Calculated properties

Task: estimate the r²SCAN result for Sr<sub>3</sub>Pd<sub>3</sub>Ga<sub>2</sub>Sn (space group No. 8).
Answer: volume of the conventional unit cell 843.2 Å³ and number of atoms in the cell 36

Q: What does PBE+U give for Sr4Ni6TeO16 (space group Fmm2)?
A: The unit cell volume is 1889 Å³ and the number of formula units Z is 4.

Q: What does rev-vdW-DF2 give for GeTiSe<sub>3</sub> (space group No. 148)?
A: The unit cell volume (hexagonal axes) is 681.1 Å³ and the number of atoms in the cell is 30.

Q: What does r²SCAN give for BaBi<sub>4</sub>Ti<sub>2</sub>Sn<sub>2</sub>O<sub>15</sub> (space group No. 36)?
A: The unit-cell volume (Z = 4) is 1318 Å³ and the volume per atom is 13.73 Å³.

Q: What does r²SCAN give for InGaPAs (space group R3m)?
A: The cell volume V (hexagonal axes) is 291.1 Å³ and the number of formula units Z is 3.

Task: estimate the PET-OMAD-S (machine-learned potential) result for La<sub>2</sub>Al<sub>3</sub>C (space group No. 44).
Answer: volume of the conventional unit cell 248.4 Å³ and number of formula units Z 2

Task: estimate the optB88-vdW result for Au<sub>5</sub>Al (space group No. 123).
Answer: cell volume V (Z = 1) 106.1 Å³

Task: estimate the CHGNet 0.3.0 (machine-learned potential) result for cubic ScN.
Answer: unit cell volume (Z = 4) 92.51 Å³

Q: What does PET-OMat-S (machine-learned potential) give for PtVGeSi (space group Pm)?
A: The cell volume V (8 atoms) is 122.7 Å³.

Q: What does LDA give for Pt<sub>2</sub>ZnAu (space group No. 15)?
A: The cell volume is 236.2 Å³, the number of formula units Z is 4 and the volume per atom is 14.77 Å³.

Q: What does r²SCAN give for Sc<sub>4</sub>C<sub>5</sub> (space group No. 55)?
A: The cell volume (Z = 2) is 231.1 Å³ and the volume per atom is 12.84 Å³.

Q: What does r2SCAN+rVV10 give for FeCrBr6 (space group R3)?
A: The unit cell volume (hexagonal axes, Z = 3) is 643.7 Å³.

Q: What does LDA give for Sn3ZnSSe3 (space group R3m)?
A: The cell volume V (hexagonal axes, Z = 3) is 551.7 Å³.

Q: What does rVV10 give for TiSn<sub>2</sub>Se<sub>6</sub> (space group No. 148)?
A: The volume of the conventional unit cell (hexagonal axes, 27 atoms) is 691.2 Å³.

Task: estimate the r²SCAN result for Ti<sub>2</sub>CuZn<sub>3</sub> (space group No. 194).
Answer: unit cell volume 172.6 Å³, number of formula units Z 2 and volume per atom 14.38 Å³

Q: What does r²SCAN give for FeCoB (space group Pmma)?
A: The conventional cell volume is 162.9 Å³ and the number of atoms in the cell is 18.

Q: What does r2SCAN+U give for orthorhombic GdVO<sub>3</sub>?
A: The cell volume V is 230.6 Å³ and the number of atoms in the cell is 20.

Task: estimate the GGA-PBE result for CrRe7Ge14 (space group Cm).
Answer: unit cell volume 682.9 Å³ and number of formula units Z 2

Task: estimate the r²SCAN result for Zr2Cu2GeSiAs2 (space group P-4m2).
Answer: volume of the conventional unit cell 131.2 Å³ and number of formula units Z 1

Q: What does r2SCAN+rVV10 give for Bi2InTe3 (space group P-3m1)?
A: The unit cell volume (Z = 6) is 1269 Å³ and the volume per atom is 35.24 Å³.

Task: estimate the r2SCAN+rVV10 result for RbNbO<sub>3</sub> (space group No. 160).
Answer: cell volume V (hexagonal axes) 202.5 Å³ and number of atoms in the cell 15

Q: What does r²SCAN give for VIr<sub>3</sub> (space group No. 221)?
A: The unit cell volume (4 atoms) is 55.28 Å³.

Q: What does r2SCAN+rVV10 give for RbOs<sub>2</sub>S<sub>6</sub> (space group No. 227)?
A: The unit cell volume is 1710 Å³ and the number of atoms in the cell is 72.

Q: What does PET-OMAD-S (machine-learned potential) give for Cs<sub>2</sub>Ge<sub>2</sub>Cl<sub>3</sub>Br<sub>3</sub> (space group No. 8)?
A: The volume of the unit cell is 636.9 Å³, the number of formula units Z is 2 and the volume per atom is 31.85 Å³.

Task: estimate the r²SCAN result for TlBi<sub>2</sub>CuSe<sub>4</sub> (space group No. 160).
Answer: conventional cell volume (hexagonal axes, Z = 3) 659.8 Å³

Q: What does SCAN give for rhombohedral Sb (space group R-3m)?
A: The unit cell volume (hexagonal axes) is 177.8 Å³ and the number of atoms in the cell is 6.

Q: What does GGA-PBEsol give for Na<sub>2</sub>SiBrI<sub>5</sub> (space group No. 107)?
A: The unit cell volume (Z = 2) is 684.7 Å³.

Q: What does GGA-PBEsol give for NbPdSn (space group No. 216)?
A: The cell volume is 237.8 Å³ and the number of formula units Z is 4.

Task: estimate the GGA-PBEsol result for Hf2N2S (space group Immm).
Answer: unit cell volume (Z = 2) 161.9 Å³

Task: estimate the r2SCAN+rVV10 result for Cs3Mn2GeCl9 (space group R3m).
Answer: unit cell volume (hexagonal axes) 1266 Å³, number of atoms in the cell 45 and volume per atom 28.13 Å³

Task: estimate the PET-OMAD-S (machine-learned potential) result for ZrScGa<sub>4</sub> (space group No. 191).
Answer: unit cell volume (6 atoms) 101.9 Å³

Q: What does PBE+SOC give for In2Ge2O7 (space group Fd-3m)?
A: The volume of the unit cell (Z = 8) is 962.4 Å³ and the volume per atom is 10.94 Å³.